First-principles data

r²SCAN run on anatase-type zirconium oxide finished: total magnetic moment per formula unit = 0.00 μB
LDA+U+SOC run on AlCoNO in Pmc2_1 (remark: not the ground state) finished: magnetic moment = 2.99 μB per formula unit
r²SCAN run on BaGa3La5 in Pnma (remark: the magnetic order is undecided) finished: magnetic moment = 2.0 μB/formula unit
MVS run on Fe6MoTi5 in Immm (remark: doubtful; another spin order may be lower) finished: net moment per formula unit = 4.86 μB